Formula  Symmetry  Method  Result
cubic TlAlSc2  Fm-3m, #225  PET-OMat-S (machine-learned potential)  volume of the conventional unit cell 345.7 Å³; number of formula units Z 4
rhombohedral AlGaAsSb  R3m, #160  r2SCAN  volume of the unit cell (hexagonal axes) 622.7 Å³; number of formula units Z 6